{"formula": "CrCs2F4", "sg": "Immm", "xc": "r²SCAN+U", "unit-cell volume (Z = 2) [Å³]": 276.9}
{"formula": "Al8Ni2Rh4PtIr", "sg": "Imm2", "xc": "MACE-MPA-0 (machine-learned potential)", "unit cell volume (32 atoms) [Å³]": 429.1}
{"formula": "MnK2Cl4Br2", "sg": "I4/mmm", "xc": "r2SCAN meta-GGA", "cell volume V (18 atoms) [Å³]": 487.4}
{"formula": "h-MgO", "sg": "P6_3/mmc", "xc": "AM05", "conventional cell volume (Z = 2) [Å³]": 45.61}
{"formula": "CoLa4Sb2", "sg": "Cmmm", "xc": "DFT (PBEsol)", "unit cell volume (Z = 2) [Å³]": 396.4}
{"formula": "ZrPdSb", "sg": "Pnma", "xc": "r2SCAN meta-GGA", "volume of the unit cell [Å³]": 236.5, "number of atoms in the cell": 12, "volume per atom [Å³]": 19.71}
{"formula": "KAlSeS", "sg": "C2", "xc": "PBEsol+D3(BJ)", "unit cell volume [Å³]": 411.0, "number of formula units Z": 4, "volume per atom [Å³]": 25.69}
{"formula": "MnLi3PS", "sg": "P4/nmm", "xc": "r²SCAN+rVV10", "unit cell volume (12 atoms) [Å³]": 188.5}
{"formula": "monoclinic NaOH", "xc": "r²SCAN+D4", "volume of the conventional unit cell (6 atoms) [Å³]": 61.03}
{"formula": "Ba2BiPbS6", "sg": "P4/mmm", "xc": "MACE-MPA-0 (machine-learned potential)", "cell volume V [Å³]": 292.2, "number of atoms in the cell": 10}
{"formula": "ZnAg2Au", "sg": "P4/mmm", "xc": "PET-OMAD-S (machine-learned potential)", "unit cell volume (4 atoms) [Å³]": 63.73}
{"formula": "BeCaLi2N2", "sg": "P2_1", "xc": "r2SCAN meta-GGA", "unit-cell volume (Z = 2) [Å³]": 130.9}